DFT results

## Zn2HfTiN4 (P2/m)
LDA (VWN) results
remark: doubtful
hole eff. mass (directional harmonic avg.): 0.345 m_e